DFT results

| compound | space group | theory | remark | result |
|---|---|---|---|---|
| AgInS2 | P-4m2 | r2SCAN+SOC | - | cell volume V (Z = 1) 98.13 Å³; volume per atom 24.53 Å³ |
| P4Ta2VW | P-6m2 | vdW-DF2 | - | cell volume V 128.7 Å³; number of atoms in the cell 8 |
| IrSSb | Pmn2_1 | DFT (LDA) | - | cell volume V 111.1 Å³; number of atoms in the cell 6 |
| antiperovskite BPd3Y | - | PET-OMat-S (machine-learned potential) | - | cell volume V (5 atoms) 80.49 Å³; volume per atom 16.10 Å³ |
| Ge16MnMoO48Si6 | P1 | DFT-r2SCAN | - | cell volume V (72 atoms) 966.2 Å³; volume per atom 13.42 Å³ |
| wurtzite MgTe | P6_3mc | HSEsol | - | cell volume V (4 atoms) 132.5 Å³ |
| HfNi2P2 | P-3m1 | vdW-DF3-opt2 | - | cell volume V (5 atoms) 70.48 Å³ |
| F8GeHg2 | C2/m | DFT-r2SCAN | - | cell volume V (Z = 2) 295.7 Å³ |
| AlF8ScTl2 | I4/mmm | DFT-PBEsol | - | cell volume V 375.1 Å³; number of atoms in the cell 24 |
| Mn2AlB2 MAB phase | Cmmm | MACE-MPA-0 (machine-learned potential) | - | cell volume V (10 atoms) 90.41 Å³ |
| V3AlN | Cmcm | DFT-HSE06 | - | cell volume V (Z = 4) 233.5 Å³ |
| Ta3P5 | Cmcm | HSE03+SOC | - | cell volume V 559.1 Å³; number of formula units Z 4; volume per atom 17.47 Å³ |
| O2SSc2 | P-3m1 | DFT-r2SCAN | - | cell volume V (Z = 1) 67.80 Å³ |
| murchisite (Cr5S6) | P-31c | SevenNet-l3i5 (machine-learned potential) | not the ground state | cell volume V 355.4 Å³; number of formula units Z 2 |
| hexagonal Si2Y | - | PET-OMat-S (machine-learned potential) | - | cell volume V 57.41 Å³; number of formula units Z 1 |
| AuCoCu4Sn6 | P-3m1 | MACE-MPA-0 (machine-learned potential) | - | cell volume V (12 atoms) 235.7 Å³ |